Simulation summary

crystal  space group  method  result
Rb2VO2(AsO4)  P21, monoclinic  DFT-r2SCAN  calculated band gap 3.23 eV
Na4UOS4  I4/m, tetragonal  DFT-r2SCAN  magnetic moment 0.00 μB/atom